crystal  symmetry  system  theory  adsorption energy of OH by HSE06+D4 [eV]  adsorption energy of Cl by HSE06+D4 [eV]  adsorption energy of Cl less that of OH by HSE06+D4 [eV]
SmNi2Zn9  I41/amd  (2 1 0) slab  the study of adsorption in HSE06+D4 (starting from r2SCAN's structures)  -1.54  -2.39  -0.85